## D022 Pd3Ta, point defect V_Pd^{0}
LDA results
ΔM_tot per vacancy: 0.00 μ_B

## S6Sr2Tl3U (C2/m)
r2SCAN+rVV10 results
compression modulus: 41 GPa

## Nb6CuAsP (P-6)
AM05 results
remark: doubtful: the cell and its end members may not have kept one structure
mixing energy relative to Nb6CuP2 and Nb6CuAs2 in the P-62m structure: -24.37 meV/atom

## La2O6RuZn (R-3)
r2SCAN + SOC results
magnetocrystalline anisotropy K: -5.15 MJ/m³
MAE: -4.0 meV per magnetic atom
spin part of the magnetisation: 0.19 T

## Ba2Ca2SiGeSe8 (Pm), on the lattice of Ba2Ca2SiGeS8
HSE06 results
calculated Eg^dir: 2.683 eV

## AtBa2Bi (R-3m)
HSE06 results
calculated band gap Eg: 1.4 eV

## N4Nd3Y (I-43m), temperature: 300
Boltzmann equation in PET-OMat, on a structure that the potential relaxed and DFT didn't results
proportion of heat-carrying phonon scattering due to 4-phonon interactions at room temperature (Peierls-Boltzmann equation, machine-learning force field): 18.7 %
phonon MFP at 50% of cumulative κL at room temperature from the Boltzmann transport equation with an MLIP: 4.5 nm
300 K lattice thermal conductivity (LTC) along a from the Peierls–Boltzmann equation using a machine-learned potential: 3.03 W/(m·K)
bb component of the lattice thermal conductivity tensor at room temperature (BTE with MLIP force constants): 3.03 W/(m·K)
lattice thermal conductivity along the c axis at room temperature (BTE, MLIP): 3.03 W/(m·K)

## Br3ClRb4 (Pm-3m), +1.2% uniaxial strain parallel to [110]
PET-MAD-S 1.6+D3(BJ) (machine-learned potential) results
lowest optical phonon frequency at Γ (imaginary shown as negative): 32.77 cm^-1

## Be(NH3)2Cl2 (P21/c)
r2SCAN+rVV10 results
average Bader volume per Be atom: 1.6 Å3
average Bader volume per N atom: 16.1 Å3
average Bader volume per H atom: 3.5 Å3
average Bader volume per Cl atom: 33.2 Å3

## Cu3Ga8Mo2 (I-43d)
r2SCAN results
Mo 4d projected DOS at the Fermi level (states/eV per Mo atom): 0.51
Cu 3d projected DOS at the Fermi level (states/eV per Cu atom): 0.067
Ga 4s projected DOS at the Fermi level (states/eV per Ga atom): 0.016
Ga 4p projected DOS at the Fermi level (states/eV per Ga atom): 0.24

## HfO4Zr (Pc), Sr_Hf-Sr_Hf pair, ordered alloy
HSE06 results
remark: the host may rearrange around Sr_Hf–Sr_Hf(0)
(0/2-) transition level above the valence band: 1.41 eV
(0/2-) transition level below the conduction band: 4.18 eV

## AgAl2Ga9 (C2/m)
r2SCAN results
formation energy per atom: 0.1 eV/atom

## La2CoNiSn4 (Amm2)
r2SCAN results
stiffness coefficient c11: 145 GPa
stiffness coefficient c12: 43.4 GPa
stiffness coefficient c13: 61.9 GPa
stiffness coefficient c22: 117 GPa
stiffness coefficient c23: 51.6 GPa
stiffness coefficient c33: 127 GPa

## Au2HgS3SeSi (Cm)
r2SCAN results
remark: doubtful: two programs disagree under PBEsol
k (589 nm): 0.188

## C27H29NO6S (P1)
r2SCAN+rVV10 results
valence-band separation Ev1 − Ev2: 0.65 eV

## Ba2Co2LaO8Ta (001) (P4/mmm), top layer a half-occupied layer of La, then 2 O, from the bulk band edges
r2SCAN results
remark: The ionisation energy lies outside the usual range, so it may be wrong
VBM depth below vacuum: 0.9 eV

## orthorhombic Ba2O4Si, point defect Na_Ba (20-fold site), 1 out of 8
MACE-MPA-0 (machine-learned potential) results
energy of substitution: 3.5 eV

## AgHfO(AsO4) (C2/c), O vacancy, site 4e at 0 0.07 0.25
HSE06 results
remark: further charges may be stable; The perfect crystal gains by a distortion that a defect or a carrier set off in another calculation, so it is probably unstable at 0 K, and these numbers are for the undistorted form
(2+/+) double donor level above the valence band: 2.72 eV
(2+/+) double donor level below the conduction band: 0.99 eV
(+/0) donor level above the valence band: 2.82 eV
(+/0) donor level below the conduction band: 0.89 eV

## CoCr2Ir (P4/mmm)
r2SCAN results
C_abs/V of a small sphere in water (400–700 nm): 8.1 μm²/μm³
C_abs/V of a small sphere in water (700–1350 nm): 4.1 μm²/μm³

## Co7Cu (Fm-3m)
MACE-MPA-0 (machine-learned potential) results
compression modulus: 202 GPa

## La2Pt4Sb3Zn (P-4m2)
r2SCAN results
mean atoms-in-molecules (AIM) charge on La: 1.65 e
mean atoms-in-molecules (AIM) charge on Pt: -1.14 e
mean atoms-in-molecules (AIM) charge on Zn: 0.38 e
mean atoms-in-molecules (AIM) charge on Sb: 0.30 e

## amorphous Zr51Al28Si21
r2SCAN results
remark: a learned potential made the glass; this method failed its lab check
total thermal conductivity κ_tot at 600 K: 7.48 W/(m·K)

## F3Fe2O (Cm)
r2SCAN+U shifted to the HSE06 gap results
calculated energy difference ΔE (absorption onset minus band gap): 0.06 eV
E_onset (direct absorption, α = 10/μm): 2.98 eV
direct contribution to the absorption coefficient at 589 nm: 0.012 per μm
limiting efficiency of a 0.5-micrometre-thick solar cell based on the direct absorption spectrum: 17.4 %

## CuPd2Zn3 (P-3m1)
r2SCAN results
Pd 4d projected DOS at the Fermi level (states/eV per Pd atom): 0.19
Cu 3d projected DOS at the Fermi level (states/eV per Cu atom): 0.078
Zn 3d projected DOS at the Fermi level (states/eV per Zn atom): 0.007